SnInAlGaOx glass (Sn:In:Al:Ga = 40:28:25:7); r2SCAN+rVV10 (remark: a learned potential made the glass); harmonic heat capacity (500 K): 0.501 J/(g K); harmonic heat capacity (600 K): 0.519 J/(g K)
Nb2V3Al in P63/mmc; DFT-r2SCAN; electrons per atom (filled shells, Nb 4d): 4.3; band centre from the Fermi level (filled shells, Nb 4d): -1.61 eV; electrons per atom (filled shells, V 3d): 4.0; band centre from the Fermi level (filled shells, V 3d): -1.37 eV; electrons per atom (filled shells, Al 3p): 2.4; band centre from the Fermi level (filled shells, Al 3p): -2.61 eV